{"formula": "ordered CdS0.25Se0.5Te0.25", "sg": "P-4m2", "xc": "PET-OMat-S (machine-learned potential)", "unit cell volume [Å³]": 243.3, "number of atoms in the cell": 8, "volume per atom [Å³]": 30.41}
{"formula": "C28H24CoN18", "sg": "P-1", "xc": "r²SCAN+rVV10", "unit cell volume [Å³]": 697.9, "number of formula units Z": 1}
{"formula": "Co4RuZr", "sg": "F-43m", "xc": "r2SCAN meta-GGA", "unit cell volume [Å³]": 310.2, "number of atoms in the cell": 24}
{"formula": "AsHf4N4Te", "sg": "P-3m1", "xc": "r2SCAN meta-GGA", "unit cell volume [Å³]": 314.4, "number of atoms in the cell": 20}
{"formula": "silver indium sulfide", "sg": "Pna2_1", "xc": "DFT (PBE)", "unit cell volume (Z = 4) [Å³]": 404.5, "volume per atom [Å³]": 25.28}
{"formula": "F6LiRu", "sg": "R-3", "xc": "HISS", "unit cell volume (hexagonal axes) [Å³]": 326.6, "number of formula units Z": 3}
{"formula": "As2BeSn", "sg": "R3m", "xc": "DFT-LDA", "unit cell volume (hexagonal axes, 12 atoms) [Å³]": 257.8}
{"formula": "BeO", "sg": "F-43m", "xc": "r2SCAN meta-GGA", "unit cell volume [Å³]": 54.96, "number of formula units Z": 4}
{"formula": "In6Mn6Y", "sg": "Imm2", "xc": "r2SCAN meta-GGA", "unit cell volume (26 atoms) [Å³]": 509.6}
{"formula": "RbMnRu2O8", "sg": "P-1", "xc": "r2SCAN meta-GGA", "unit cell volume [Å³]": 189.5, "number of formula units Z": 1}
{"formula": "AsCu3S4", "sg": "P-43m", "xc": "MACE-MPA-0 (machine-learned potential)", "unit cell volume (Z = 1) [Å³]": 181.2}
{"formula": "F6GeLiTl", "sg": "F-43m", "xc": "r²SCAN+rVV10", "unit cell volume (36 atoms) [Å³]": 499.9}